Calculated properties

1. CsBiCuF6 in P1: DFT-HSE06 calculated bandgap energy 4.91 eV
2. Ca2PbBr6 in P-31m, no. 162: vdW-DF3-opt2 calculated bandgap energy 3.57 eV
3. Sc7Pt2Se2 in Imm2: DFT-r2SCAN calculated bandgap energy 0.00 eV
4. BaYAgTe3 in Cmcm, no. 63: BLYP calculated bandgap energy 1.03 eV
5. pyrite-type RuSe2: PBE0 calculated bandgap energy 2.18 eV; vs expt.: band gap 0.9 eV
6. VSeS in R-3m, no. 166: DFT-HSE06 calculated bandgap energy 0.00 eV
7. NaCaCeCl6 in P-31c, no. 163: DFT-HSE06 calculated bandgap energy 4.85 eV
8. Li2O in P42/mnm, no. 136: DFT-r2SCAN calculated bandgap energy 4.24 eV; vs expt.: Li2O (Fm-3m): band gap 8.0 eV (single crystal)